Calculated properties

CrZr3S8 [R-3m] was studied in r2SCAN+rVV10, where its ω_max equals 336 1/cm, its phonon band center equals 213 1/cm, its Debye characteristic temperature from the first moment of the phonon spectrum equals 409 K, its largest phonon band gap equals 0 1/cm, its zero-point vibrational energy (ZPVE) equals 39.6 meV/atom and its mass-specific isochoric heat capacity at 298 K equals 0.465 J/(g K). Within HSE, a C interstitial defect in amorphous Al–Hf–O (25 at.% Al, 12.5 at.% Hf and 62.5 at.% O) (remark: this method failed its lab check; a learned potential made the glass) is found to have a σ of ε(+4/+3) − E_VBM over sites of 0.37 eV, a σ of ε(+3/+2) − E_VBM over sites of 0.54 eV, a σ of ε(+2/+1) − E_VBM over sites of 0.30 eV, a σ of ε(0/-1) − E_VBM over sites of 0.21 eV, a σ of ε(-1/-2) − E_VBM over sites of 0.44 eV and a σ of ε(-2/-3) − E_VBM over sites of 0.43 eV. The (101) surface of Ruddlesden-Popper SrLa2Al2O7 [I4/mmm] (ending in AlO over O, from the bulk band edges) was studied in r²SCAN, where its surface ionization energy equals 6.0 eV. Within r²SCAN, O₃SrTc [Imma, no. 74] is found to have an absolute value of the nuclear quadrupole coupling constant of technetium of 1.67 MHz and a position of the highest-frequency peak in the technetium NQR spectrum of 0.277 MHz. AgInS₄Sn [Imma, no. 74] was studied in HSE06 with spin–orbit coupling, where its intrinsic carrier concentration at 900 K equals 1.2e+16 cm^-3. Within r²SCAN, GeO₆TeZn [P312, no. 149] is found to have a Zn root mean square displacement (1D RMSD) at 0 K of 0.045 Å, a Ge root mean square displacement (1D RMSD) at 0 K of 0.034 Å, a Te root mean square displacement (1D RMSD) at 0 K of 0.028 Å and an O root mean square displacement (1D RMSD) at 0 K of 0.051 Å. Be4MnSe5 [I-4] was studied in r2SCAN shifted to the HSE06 gap, where its RI (long-wavelength limit) equals 2.32, its ε_inf equals 5.39, its refractive index n (λ = 589 nm) equals 2.40, its long-wavelength birefringence equals 0.007, its 589 nm birefringence equals 0.008 and its Abbe number V_d equals 23. Si on Al's site in InAlP2 [I-42d] (in the growth that favours it most) was studied in r2SCAN with HSE06 band edges (remark: further charges may be stable), where its defect formation energy ΔH_D,q (q = +1, E_F = E_V) equals -1.11 eV and its defect formation energy ΔH_D,q (q = -1, E_F = E_V) equals 3.83 eV. Within r²SCAN, Co₄HfRh [F4̄3m, no. 216] is found to have a Hf 5d contribution to N(E_F) in states per eV per Hf atom of 0.66, a Co 3d contribution to N(E_F) in states per eV per Co atom of 0.71 and a Rh 4d contribution to N(E_F) in states per eV per Rh atom of 0.38. Within r2SCAN+rVV10, Cr₃In₂O₈ [C2/m, no. 12] (remark: the magnetic order is undecided) is found to have a max. atomic moment of 2.33 μB, a saturation magnetic polarisation J_s of 0.00 T and an E(lowest non-FM order) − E(FM) of -12 meV per magnetic atom. Within SCAN, HfGaAl2 [I4/mmm] is found to have an electronic DOS in a window of about ±0.2 eV centered on the Fermi energy of 0.276 states/eV per atom and a mean Fermi speed of 7.609 10⁵ m/s. AuNi₃Si₆ [R3̄m, no. 166] was studied in r²SCAN, where its calculated density equals 6.59 g cm⁻³, its energy relative to competing phases equals -9 meV/atom, its cohesive energy equals 4.88 eV/atom and its D(E_F) equals 0.15 per eV per atom. Within r2SCAN+U, Ni₅O₈ [C2/m, no. 12] is found to have a hole eff. mass (15° from bc-plane normal) of 2.8 m₀, a b-axis hole effective mass of 5.1 m₀ and an effective mass of holes at 15° to the c-axis of 11 m₀. AsCs₂Li₄Sb [Pmm2, no. 25] was studied in r2SCAN+rVV10, where its hole effective mass along the a axis equals 0.22 m₀, its b-axis hole effective mass equals 0.82 m₀ and its c-axis hole effective mass equals 21 m₀. Tutton salt Rb₂Mn(SO₄)₂·6H₂O was studied in r2SCAN+U, where its Mn atomic magnetic moment μ(Mn) equals 4.27 μB. Within r²SCAN, AuSrZn [Pnma, no. 62] is found to have a Sr 4d contribution to N(E_F) in states per eV per Sr atom of 0.71, an Au 5d contribution to N(E_F) in states per eV per Au atom of 0.053 and a Zn 3d contribution to N(E_F) in states per eV per Zn atom of 0.004. InPd₂Zr₃ [P4/mmm, no. 123] was studied in r²SCAN, where its plasma energy ħω_p equals 4.20 eV, its rms band velocity at the Fermi level equals 4.14 ×10⁵ m/s, its ρλ equals 12.7 ×10⁻¹⁶ Ω m², its plasma frequency along the direction where it is lowest equals 3.69 eV, its ω_p,max equals 4.44 eV and its ρλ product along the best axis equals 11.0 ×10⁻¹⁶ Ω m². Ag₃Se₄V [P4̄3m, no. 215] was studied in AM05, where its enthalpy of formation equals -0.3 eV/atom. Cu₄Mg₄Y₃ [Immm, no. 71] was studied in r²SCAN, where its average atomic basin volume of yttrium from Bader analysis equals 18.1 Å^3, its average atomic basin volume of magnesium from Bader analysis equals 8.5 Å^3 and its average atomic basin volume of copper from Bader analysis equals 34.8 Å^3. Ba₃LaO₉Ta₂ [P3̄m1, no. 164] was studied in r²SCAN, where its Fermi-level density of states g(E_F) in the presence of SOC equals 0.25 per eV per atom. IrMnV₂ [F4̄3m, no. 216] was studied in r2SCAN with spin–orbit coupling, where its magnetic polarization J (spin only) equals 0.42 T. Within r²SCAN, PrCo2B2 [I4/mmm] is found to have a real part of the dielectric function at 633 nm of 2.8 and an ε_2 at 633 nm of 18. BaTm2CuO5 [Pnma] was studied in r2SCAN shifted to the HSE06 gap (remark: 4f levels left out), where its photon energy hν at the 1 per micron onset of direct absorption equals 3.78 eV, its calculated absorption threshold measured from the band-gap energy equals 0.02 eV, its photon energy hν at the 10 per micron onset of direct absorption equals 3.82 eV, its α_dir(589 nm) equals 0.00 per μm and its limiting efficiency of a 0.5-micrometre-thick solar cell based on the direct absorption spectrum equals 0.3 %. Ag₂SiTe₄Zn [I4̄2m, no. 121] was studied in GGA-PBEsol (remark: without LO-TO splitting), where its ω_max(Γ) equals 339 1/cm.